First-principles data

Hg4Nb3S6 (space group P-62m) by r²SCAN+rVV10 -> net moment 0.00 μB per formula unit
SrCaO4H4 (space group I41/a) by DFT (r2SCAN) -> total spin moment 0.00 μB per formula unit
Nb2TaBa2CsO8S2 (space group P4/mmm) by DFT-PBE -> net moment 0.00 μB/formula unit
LaI2 (space group I4/mmm) by r²SCAN+rVV10 -> magnetic moment 0.00 μB per formula unit
FeNi4 (space group Immm) by AM05 -> magnetic moment per formula unit 5.13 μB
Cu3Ru3Ti4 (space group R-3m) by DFT (r2SCAN) -> magnetic moment per formula unit 0.00 μB
AgZn2O4B (space group Pbca) by hybrid DFT (HSE06) -> net moment 0.00 μB/formula unit
CuLaO (space group I4/mmm) by DFT-PBE -> total magnetic moment per formula unit 0.22 μB